Within r2SCAN+D3(BJ)-ATM, LiO₈Ta₃ (space group Cm, #8) is found to have a ⟨ε∞⟩ of 4.075 and a n_avg (long-wavelength limit, mean over directions) of 2.019.
Within GGA-PBEsol, Cl₂HgS₂Sb₂ (space group C2/m, #12) (remark: doubtful) is found to have a ⟨ε∞⟩ of 9.249 and a n_avg (long-wavelength limit, mean over directions) of 3.041.
AgGaMgTe₃ (space group Cm, #8) was studied in HLE16 (remark: doubtful), where its ⟨ε∞⟩ equals 6.370 and its n_avg (long-wavelength limit, mean over directions) equals 2.524.
KO₂Sc (space group P6₃/mmc, #194) was studied in AM05, where its ⟨ε∞⟩ equals 3.908, its n_avg (long-wavelength limit, mean over directions) equals 1.977 and its refractive index difference ne − no equals -0.181.
SrPbO2 (space group Pmc21) was studied in AK13, where its ⟨ε∞⟩ equals 5.318 and its n_avg (long-wavelength limit, mean over directions) equals 2.306.
InLi₅O₄ (space group C2/m, #12) was studied in GAM, where its ⟨ε∞⟩ equals 3.365 and its n_avg (long-wavelength limit, mean over directions) equals 1.834.
Br₂Cl₂HgNa₂ (space group Cmmm, #65) was studied in AM05, where its ⟨ε∞⟩ equals 3.427 and its n_avg (long-wavelength limit, mean over directions) equals 1.851.
Ga2ScAsS3 (space group Cm) was studied in r2SCAN meta-GGA (remark: doubtful), where its ⟨ε∞⟩ equals 6.242 and its n_avg (long-wavelength limit, mean over directions) equals 2.498.
Within r2SCAN meta-GGA, Ba₂LaO₆Ta (space group R3̄, #148) is found to have a ⟨ε∞⟩ of 4.312, a n_avg (long-wavelength limit, mean over directions) of 2.076 and a refractive index difference ne − no of -0.026.
AuCa₂N (space group R3̄m, #166) was studied in HLE16, where its ⟨ε∞⟩ equals 7.716 and its n_avg (long-wavelength limit, mean over directions) equals 2.778.
Within LDA+U, BeSe₂Te₂Zn₃ (space group Pmm2, #25) is found to have a ⟨ε∞⟩ of 7.629 and a n_avg (long-wavelength limit, mean over directions) of 2.762.
Be₂CN₄Si (space group I2₁2₁2₁, #24) was studied in GGA-PBEsol, where its ⟨ε∞⟩ equals 4.734 and its n_avg (long-wavelength limit, mean over directions) equals 2.176.
AgF₆HfRb (space group P312, #149) was studied in EV93, where its ⟨ε∞⟩ equals 2.024, its n_avg (long-wavelength limit, mean over directions) equals 1.423 and its refractive index difference ne − no equals -0.058.
Al₃C₂GaO₂ (space group Fmm2, #42) (+0.8% strain applied along the [010] axis) was studied in AM05 (remark: doubtful), where its ⟨ε∞⟩ equals 5.784 and its n_avg (long-wavelength limit, mean over directions) equals 2.405.
Within r2SCAN meta-GGA, CsInS₂ (space group C2/c, #15) is found to have a ⟨ε∞⟩ of 3.586 and a n_avg (long-wavelength limit, mean over directions) of 1.894.
Within GGA-PBEsol, I₃InLi₂ (space group P4̄m2, #115) (pressure: 4 GPa) is found to have a ⟨ε∞⟩ of 5.397, a n_avg (long-wavelength limit, mean over directions) of 2.323 and a refractive index difference ne − no of -0.161.